DFT results

Crystal  Space group  Theory  Remark  Result
SiGe(110) contacted by RuB2  -  r2SCAN with HSE06 band edges  this method failed its lab check  n-type SBH 0.82 eV; p-type SBH 0.22 eV
OsCrKO6  P312  r²SCAN  -  elastic constant C11 170 GPa; elastic constant C12 90.0 GPa; elastic constant C13 22.4 GPa; elastic constant C33 44.0 GPa; elastic constant C44 15.3 GPa; elastic constant C15 -7.1 GPa
Cu2PdMg3  P4/mmm  r²SCAN  -  reflectance at a wavelength of 450 nm 67 %; reflectance at a wavelength of 550 nm 79 %; reflectance at a wavelength of 633 nm 72 %; reflectance at a wavelength of 650 nm 75 %
Pd7Y3Si4  C2/m  r²SCAN  -  reflectance at a wavelength of 450 nm 48 %; reflectance at a wavelength of 550 nm 48 %; reflectance at a wavelength of 633 nm 51 %; reflectance at a wavelength of 650 nm 52 %
Zr6Sc2SO  Fm-3m  r²SCAN  -  K_0 114 GPa
PdBa4  I4/mmm  r2SCAN+rVV10  -  unscreened Drude plasma energy 2.02 eV; minimum Drude plasma frequency over polarization directions 1.82 eV; lowest-energy plasmon 4.84 eV; extent of the optically clear region above the plasmon energy 0.00 eV; plasmonic FOM (−Re ε/Im ε) at 633 nm 0.59; solar absorptivity of the opaque material 46 %
Co4TiSc  F-43m  r2SCAN + spin-orbit coupling  -  m_L(Sc) with spins along the a direction -0.012 μ_B; m_L(Ti) with spins along the a direction -0.027 μ_B; m_L(Co) with spins along the a direction 0.069 μ_B
half-Heusler TiIrSb  F-43m  r²SCAN  -  formation energy from the elements -0.94 eV/atom